| Crystal | Method | Interfacial energy γ [J/m²] |
|---|---|---|
| Ca on GaAs(110) | r2SCAN | -2.83 |
| AuGa2 on Cd2SeTe(001) | r2SCAN | 0.60 |
| Si(100) contacted by CaSi, with Bi segregated at the interface | r2SCAN | 0.56 |
| TiPt8 on AlGaN2(0001) | r2SCAN | 0.70 |